DFT results

At the r2SCAN level, the 99Ru Mössbauer spectrum of LaRuSn (Pnma, no. 62) shows an isomeric shift of ruthenium referred to Ru metal of -0.47 mm/s, an e²qQ for Ru of 0.60 mm/s, a Vzz at the Ru nucleus of 7.79 ×10²¹ V/m² and an asymmetry parameter of the electric field gradient at Ru of 0.27. At the r2SCAN+rVV10 level, the 99Ru Mössbauer spectrum of Pr3RuI3 (P21/m, no. 11) shows an isomeric shift of ruthenium referred to Ru metal of 0.44 mm/s. According to r2SCAN, the 99Ru Mössbauer spectrum of CrRuO4 (I41md, no. 109) has an isomeric shift of ruthenium referred to Ru metal of -0.06 mm/s, an e²qQ for Ru of 0.24 mm/s, a Vzz at the Ru nucleus of 3.06 ×10²¹ V/m² and an asymmetry parameter of the electric field gradient at Ru of 0.23. At the r2SCAN level, the 99Ru Mössbauer spectrum of MgMnRu2 (P4/mmm, no. 123) shows an isomeric shift of ruthenium referred to Ru metal of -0.18 mm/s and an e²qQ for Ru of 0.02 mm/s. According to r2SCAN, the 99Ru Mössbauer spectrum of Y4Ru2Cu (R-3m, no. 166) has an isomeric shift of ruthenium referred to Ru metal of 0.23 mm/s, an e²qQ for Ru of -0.01 mm/s, a Vzz at the Ru nucleus of -0.071 ×10²¹ V/m² and an asymmetry parameter of the electric field gradient at Ru of 0.00. According to r2SCAN+rVV10, the 99Ru Mössbauer spectrum of CoRuS2 (P-4m2, no. 115) has an isomeric shift of ruthenium referred to Ru metal of -0.33 mm/s, an e²qQ for Ru of 0.06 mm/s, a Vzz at the Ru nucleus of 0.78 ×10²¹ V/m² and an asymmetry parameter of the electric field gradient at Ru of 0.00. According to r2SCAN, the 99Ru Mössbauer spectrum of Sr2RhRuO8 (P1) has an isomeric shift of ruthenium referred to Ru metal of 0.53 mm/s, an e²qQ for Ru of 0.57 mm/s, a Vzz at the Ru nucleus of 7.37 ×10²¹ V/m² and an asymmetry parameter of the electric field gradient at Ru of 0.13. At the r2SCAN level, the 99Ru Mössbauer spectrum of V2Ru (Cmcm, no. 63) shows an isomeric shift of ruthenium referred to Ru metal of 0.15 mm/s, an e²qQ for Ru of 0.14 mm/s, a Vzz at the Ru nucleus of 1.79 ×10²¹ V/m² and an asymmetry parameter of the electric field gradient at Ru of 0.96.